When the H interstitial in monoclinic La$_2$Si$_2$O$_7$ (C2/m, no. 12) is calculated with HSE06, the transition level above valence band (+1/-1) is 4.11 eV and the transition level below conduction band (+1/-1) is 2.11 eV. When the Zn–vacancy complex (Zn$_{\mathrm{Ga}}$–V$_{\mathrm{Ga}}$) in GaP is calculated with HSE06 (remark: Zn_Ga–v_Ga(0) can rearrange into a lower defect; the host may rearrange around Zn_Ga–v_Ga(0); Zn_Ga–v_Ga(-1) can rearrange into a lower defect; the host may rearrange around Zn_Ga–v_Ga(-1); Zn_Ga–v_Ga can rearrange into a lower defect), the transition level above valence band (0/-1) is 0.56 eV and the transition level below conduction band (0/-1) is 1.68 eV. When Cd vacancy in HgCdO2 (C2/m) is calculated with HSE06 (remark: further charges may be stable; The perfect crystal gains by a distortion that a defect or a carrier set off in the larger supercell, so it is probably unstable at 0 K, and these numbers are for the undistorted form), the transition level above valence band (+2/0) is 0.42 eV, the transition level below conduction band (+2/0) is 1.57 eV, the transition level above valence band (0/-2) is 0.81 eV and the transition level below conduction band (0/-2) is 1.18 eV. When an Al-for-Mg substitution in α-MgSO$_4$ is calculated with r²SCAN with HSE06 band edges (remark: further charges may be stable), the transition level above valence band (+1/0) is 4.81 eV and the transition level below conduction band (+1/0) is 2.98 eV. We ran HSE06 on the Ge–Si complex (Ge$_{\mathrm{Zr}}$–Si$_{\mathrm{Zr}}$) in monoclinic ZrO$_2$ (P2$_1$/c, no. 14) (remark: a level of Ge_Zr–Si_Zr may be missing) and found that its transition level above valence band (+1/0) is 0.84 eV, its transition level below conduction band (+1/0) is 4.37 eV, its transition level above valence band (0/-2) is 3.63 eV and its transition level below conduction band (0/-2) is 1.58 eV. When O vacancy in rhombohedral YOF (R-3m) is calculated with DD-RSH-CAM (remark: further charges may be stable), the transition level above valence band (-1/-2) is 7.64 eV and the transition level below conduction band (-1/-2) is 0.90 eV. When a Sb self-interstitial in trigonal HoLi$_3$Sb$_2$ (P$\bar{3}$m1, no. 164) is calculated with r²SCAN with HSE06 band edges (remark: further charges may be stable; 4f levels left out), the transition level above valence band (0/-1) is 0.01 eV and the transition level below conduction band (0/-1) is 0.13 eV. We ran r2SCAN on the Si–Si complex (Si$_{\mathrm{Al}}$–Si$_{\mathrm{Al}}$) in AlN and found that its transition level above valence band (+2/0) is 4.24 eV. When an O self-interstitial in monoclinic La$_3$SbO$_3$ (C2/m, no. 12) is calculated with r²SCAN with HSE06 band edges (remark: further charges may be stable), the transition level above valence band (0/-1) is 0.01 eV, the transition level below conduction band (0/-1) is 1.29 eV, the transition level above valence band (-1/-2) is 0.03 eV and the transition level below conduction band (-1/-2) is 1.27 eV. We ran r²SCAN with HSE06 band edges on interstitial Y in A-type Y2O3 (P-3m1) and found that its transition level above valence band (+3/+2) is 4.32 eV, its transition level below conduction band (+3/+2) is 1.43 eV, its transition level above valence band (+2/+1) is 4.47 eV, its transition level below conduction band (+2/+1) is 1.28 eV, its transition level above valence band (+1/0) is 5.03 eV and its transition level below conduction band (+1/0) is 0.72 eV. When a Sn-for-In substitution in tetragonal AlInMgTe$_4$ (I$\bar{4}$, no. 82) is calculated with DD-RSH-CAM, the transition level above valence band (+1/0) is 1.47 eV, the transition level below conduction band (+1/0) is 1.04 eV, the transition level above valence band (0/-1) is 1.69 eV and the transition level below conduction band (0/-1) is 0.82 eV. When a Mg-for-Cu substitution in chalcopyrite AlCuSe$_2$ is calculated with HSE06 (remark: further charges may be stable), the transition level above valence band (+1/0) is 2.25 eV and the transition level below conduction band (+1/0) is 0.03 eV.